Calculated properties

Pt$_{2}$ErSi (No. 62) / PBE / cell volume (16 atoms) 278.9 Å³
kieserite-type MgSeO$_{4}$·H$_{2}$O / PBEsol / cell volume 387.0 Å³ / number of formula units Z 4
Pd$_{3}$Mo (No. 166) / MEAM (force field) / cell volume (hexagonal axes) 179.0 Å³ / number of formula units Z 3
CuPd$_{4}$ (No. 139) / r2SCAN / cell volume 142.8 Å³ / number of formula units Z 2
AgF$_{2}$H (No. 166) / revPBE+D3(BJ) / cell volume (hexagonal axes, Z = 3) 178.6 Å³ / volume per atom 14.88 Å³
AlInN$_{2}$ (No. 33) / MACE-MPA-0 (machine-learned potential) / cell volume (16 atoms) 207.9 Å³
TiSi7As8S8 (P1) / rev-vdW-DF2 / cell volume 555.8 Å³ / number of atoms in the cell 24
AuAgNb$_{10}$ (No. 12) / MACE-MPA-0 (machine-learned potential) / cell volume (24 atoms) 434.1 Å³
Na2SeO4 (I-42m) / PET-OMat-S (machine-learned potential) / cell volume (14 atoms) 256.0 Å³ / volume per atom 18.28 Å³
Ta$_{3}$HfSb$_{4}$ (No. 146) / mBEEF / cell volume (hexagonal axes, Z = 3) 470.7 Å³ / volume per atom 19.61 Å³
Pb$_{2}$SrBaO$_{6}$ (No. 44) / SevenNet-0 (machine-learned potential) / cell volume 320.1 Å³ / number of atoms in the cell 20
Pb4Zn2S3Se3 (C2/m) / MACE-MPA-0 (machine-learned potential) / cell volume 658.8 Å³ / number of atoms in the cell 24
Mo$_{2}$V$_{5}$Ti$_{2}$ (No. 12) / r2SCAN / cell volume 267.5 Å³ / number of formula units Z 2
PtPd$_{2}$Ta (No. 139) / r2SCAN / cell volume 122.6 Å³ / number of formula units Z 2
LaB$_{4}$C$_{4}$ (No. 187) / WC / cell volume 115.4 Å³ / number of atoms in the cell 9
TaLaON$_{2}$ (No. 26) / r2SCAN / cell volume 133.4 Å³ / number of atoms in the cell 10 / volume per atom 13.34 Å³